{"formula": "monoclinic BaB5O7N", "sg": "P21", "xc": "r²SCANh", "net magnetization [μB per atom]": 0.00}
{"formula": "tetragonal ordered Sr0.5Ca0.5CuO2", "sg": "I4/mmm", "xc": "r²SCAN", "net magnetization [μB per atom]": 0.00}
{"formula": "monoclinic Al3Cu6Eu2Ba", "sg": "C2/m", "case": "+2.4% (010) biaxial strain", "xc": "r²SCAN", "net magnetization [μB per atom]": 1.22}
{"formula": "monoclinic MnTaTe4", "sg": "P2/m", "xc": "HSE06", "net magnetization [μB per atom]": 0.70}
{"formula": "orthorhombic In2ZnGeN4", "sg": "Pmn21", "xc": "r²SCAN", "net magnetization [μB per atom]": 0.00}
{"formula": "tetragonal AgMn2Sc3", "sg": "P4/mmm", "xc": "PBEsol", "net magnetization [μB per atom]": 0.52}
{"formula": "monoclinic RhAc4O7", "sg": "C2/m", "xc": "r²SCAN", "net magnetization [μB per atom]": 0.08}
{"formula": "hexagonal Fe3CrNb2", "sg": "P63/mmc", "case": "[0001] axis strained uniaxially by +1.2%", "xc": "r²SCAN", "remark": "doubtful", "net magnetization [μB per atom]": 0.95}
{"formula": "tetragonal Mn5Ta4Y", "sg": "P4/mmm", "xc": "MS-PBEl", "net magnetization [μB per atom]": 0.00}
{"formula": "KCe(SO4)2·H2O", "sg": "P21/c", "xc": "r²SCAN+U", "net magnetization [μB per atom]": 0.07}
{"formula": "tetragonal Al2GeTe", "sg": "I-42d", "xc": "r²SCAN", "net magnetization [μB per atom]": 0.00}
{"formula": "Cu4WO5", "sg": "P42/mnm", "xc": "r²SCAN", "net magnetization [μB per atom]": 0.00}
{"formula": "cubic Cu3Ag4BaF12", "sg": "Im-3", "xc": "r²SCAN", "net magnetization [μB per atom]": 0.15}
{"formula": "rhombohedral CeNa2KBr6", "sg": "R3", "xc": "r²SCAN+U", "net magnetization [μB per atom]": 0.10}
{"formula": "IrB6O12", "sg": "R-3", "xc": "r²SCAN+rVV10", "net magnetization [μB per atom]": 0.00}
{"formula": "monoclinic CrTe2I", "sg": "C2/m", "case": "nanosheet, layer count 1", "xc": "r²SCAN+D3(BJ)", "net magnetization [μB per atom]": 0.75}
{"formula": "triclinic Ca5MgFe4C14O40", "sg": "P1", "xc": "r²SCAN+U", "net magnetization [μB per atom]": 0.00}
{"formula": "monoclinic FeTlCsBr4", "sg": "P21/m", "xc": "r²SCAN+U+rVV10", "net magnetization [μB per atom]": 0.00}
{"formula": "Ba3Ti3O6(BO3)2", "sg": "P31m", "xc": "r²SCANh", "net magnetization [μB per atom]": 0.00}
{"formula": "CoMo2Sb2O10", "sg": "C2/c", "xc": "r²SCAN+U", "net magnetization [μB per atom]": 0.20}
{"formula": "tetragonal YLa4Si2B8", "sg": "P4/mbm", "xc": "r²SCAN", "net magnetization [μB per atom]": 0.00}
{"formula": "hexagonal AmBa6Cl2F12", "sg": "P-6", "xc": "r²SCAN", "net magnetization [μB per atom]": 0.33}
{"formula": "cubic In4Ge4O13F", "sg": "F-43m", "xc": "r²SCAN", "net magnetization [μB per atom]": 0.00}
{"formula": "tetragonal AmRa2S6", "sg": "P42/nmc", "xc": "r²SCAN+rVV10", "net magnetization [μB per atom]": 0.56}